## Ca2 Ir1 La1 Sr1 (space group P4/mmm, #123)
HISS results
unit cell volume (5 atoms): 188.0 Å³